When double perovskite La2MgO6Rh is calculated with r²SCAN, the mean spins with what they induce (Rh) is 1 μB.
When Ag2CrF9Rb3 (space group P-3m1) is calculated with r2SCAN+U, the states at the Fermi level is 0.19 per eV per atom.
When Pt2Ta3V3 (space group Pmm2) is calculated with r²SCAN, the mean Bader basin volume (Ta) is 15.1 Å³, the mean Bader basin volume (V) is 11.5 Å³ and the mean Bader basin volume (Pt) is 23.1 Å³.
We ran r²SCAN on v_Na[0] in Bi2Mg2NaRb (space group P4mm) (24-atom simulation cell, with respect to the elemental phases) and found that its formation energy is 1.4 eV.
We ran r2SCAN+rVV10 on Pnma PbCl2(001) on P6322 BaAl2O4(0001) and found that its work of separation is 0.88 J/m², its shortest distance across is 2.27 Å and its interface dipole is 0.10 eV.
We ran r²SCAN on the (1 0 0) face of CuInO3SSr2 (space group P4/nmm) (outermost layer CuInO3SSr2, subsurface CuInO3SSr2, from the bulk band edges) and found that its surface ionization energy is 3.4 eV.
When Ba2La2Sc2HfRu2As2O8 (space group I4/mmm) is calculated with linear response in r2SCAN, the electron-phonon coupling λ is 0.64.
When Cu2MgRh4S8 (space group R-3m) is calculated with r2SCAN + SOC (remark: The undoped crystal's own electrons and holes change the coefficient by 10 μV/K or more up to 10¹⁸ per cm³ at 300 K, up to 10²⁰ at 600 K and up to 10²¹ at 900 K, and the second set's often at heavier doping and lower temperature too. Those values, of which some even have their sign reversed, hang on the gap, and on giving electrons and holes the same relaxation time. r2SCAN usually makes a gap too narrow. HSE06 gives these bands a gap of 0.98 eV), the undoped Seebeck coefficient (300 K) is -315 μV/K, the undoped Seebeck coefficient (600 K) is -213 μV/K and the undoped Seebeck coefficient (900 K) is -174 μV/K.